Compound, Space group, Functional, Magnetic moment [μB/formula unit]
CsBiMo2O8, Pccm, r2SCAN meta-GGA, 0.00
lithium dichromate, C2/c, r2SCAN meta-GGA, 0.00
CsSnF5, C2/m, r2SCAN meta-GGA, 0.00
Sr3Cu4Ag4, Immm, r2SCAN meta-GGA, 0.00